DFT results

Formula; Space group; Case; Method; Remark; Result
IrFeSr4O8; No. 65; -; r²SCAN; -; "theoretical density 6.25 g cm⁻³; E_compound − E_competing phases 6 meV per atom; energy of cohesion 5.34 eV atom⁻¹"
rutile MgF2; No. 136; Cu_i, Δμ at the growth limit of lowest defect ΔHf; r2SCAN with HSE06 band edges; -; formation energy (EF = Eg/2) 3.29 eV
RbKMnCl4; P21/m; -; HSE; -; calculated Eg 5.31 eV
single-layer WSi2N4 in contact with CoSi2(111); -; -; r2SCAN+rVV10; -; "ideal work of separation (unrelaxed) 0.328 J m-2; equilibrium interlayer distance deq 3.35 Å; work function Φ of the contact 5.13 eV; E_vac(with sheet) − E_vac(without sheet) -0.391 eV"
PtIBr3; Cc; -; r2SCAN+rVV10; -; "shortest Pt–Br distance 2.45 Å; shortest Pt–I distance 2.63 Å"
(114) Sn5SbTe4 surface; No. 139; -; r2SCAN+rVV10; -; E_surf 0.40 J m-2
TiS; No. 187; -; r²SCAN; -; bulk modulus K 149 GPa
PtCuPd4Fe2; No. 65; -; HSE; -; wavenumber of the lowest-lying optical phonon at the Brillouin zone centre (negative if imaginary) 48.56 cm⁻¹
ordered Mg0.5Zn0.5Hf0.5Zr0.5; No. 99; -; r²SCAN; -; "saturation magnetization 0.022 T; electron spin polarisation at εF 17 %"
Sc3RhGaAl2Ge2; Amm2; -; r²SCAN; -; "shear elastic modulus 79.4 GPa; Young's modulus E 193 GPa; Poisson's ratio ν 0.21; theoretical density 5.41 g cm⁻³; K 112 GPa; universal anisotropy index (5G_V/GR + KV/KR − 6) 0.17"
RuLa3Ge2; No. 62; -; r²SCAN; -; density of states at the Fermi energy 0.58 per eV per atom
C40 CrSi2; -; -; PBEsol+DMFT; -; "largest paramagnetic-state d-shell local moment at long times 0.000 μ_B; max. instantaneous d moment 1.799 μ_B"
CuH4WNTe4; No. 82; -; r2SCAN+D3(BJ); -; hole eff. mass (directional harmonic avg.) 0.947 mₑ
InxRu1−xSb (x = 0.867); No. 216; statistically disordered mixed crystal; r2SCAN+rVV10; -; atomic volume 33.2 Å3/atom
ZnCu2I4; No. 121; -; GFN1-xTB (tight binding); -; atomic volume 32.8 Å3/atom
C24H16Cu4N30; No. 2; -; r2SCAN+rVV10; -; "rate of change of the band gap with pressure 107 meV/GPa; calculated ∂Eg/∂(ln V) -1.25 eV; d ln M/d ln V 0.05; K 11.7 GPa"
OsFe2Mn2F15; No. 167; -; r2SCAN+U; -; spontaneous weak-ferromagnetic magnetisation μ_0M 0 mT
GexIr1−xO2 (x = 0.25); No. 136; statistically disordered mixed crystal; r²SCAN; -; "average Ge–O nearest-neighbor distance 1.91 Å; average Ir–O nearest-neighbor distance 1.98 Å"
ordered CsK0.5Rb0.5PtC2; No. 8; -; GGA-PBEsol; doubtful: differences from other cells or methods may come from unequal k-meshes, smearings or other settings; ω_max(Γ) of the simulation cell 1809 cm⁻¹
ordered Ba1.5Sr0.5NF; No. 8; -; r²SCAN; -; formation energy from the elements -1.99 eV atom⁻¹
C7H6CuIN4; No. 5; -; r2SCAN+rVV10; -; second-order elastic constant C46 -1.1 GPa
GdLaRb2O4; No. 164; -; r2SCAN shifted to the HSE06 gap; -; "ordinary refractive index at 589 nm 1.92; n (E ∥ c, λ = 589 nm) 1.84"
C22H16AgN2O8S8; No. 2; -; r2SCAN+rVV10; -; "electron occupation of the 2p subshell per nitrogen atom 3.6; occupied N 2p band center relative to the Fermi level -4.14 eV; electron occupation of the 1s subshell per hydrogen atom 0.6; occupied H 1s band center relative to the Fermi level -7.06 eV; electron occupation of the 3p subshell per sulfur atom 3.7; occupied S 3p band center relative to the Fermi level -5.48 eV"
Al2PtCaSi; No. 107; -; r²SCAN; -; mean interband ε″ (800–2500 nm) 12